First-principles data

K2LuInO4 (space group P2/m) | SevenNet-0 (machine-learned potential) | cell volume V (Z = 1) 122.7 Å³
ScMnFe4 (space group F-43m) | r2SCAN+rVV10 | cell volume V (Z = 4) 331.4 Å³
2H-BaNiO3 (space group P63/mmc) | r2SCAN+rVV10 | cell volume V (10 atoms) 130.0 Å³
Ag2CuAsO4 (space group P1) | r2SCAN+rVV10 | cell volume V (8 atoms) 105.4 Å³